Ag1 Cu1 Mg1 Zn1 (F-43m); r2SCAN meta-GGA; interband ε2 (0.5 eV): 47; interband ε2 (0.75 eV): 9.5; interband ε2 (1 eV): 3.5; interband ε2 (1.25 eV): 1.7; interband ε2 (1.5 eV): 0.96; interband ε2 (2 eV): 2.4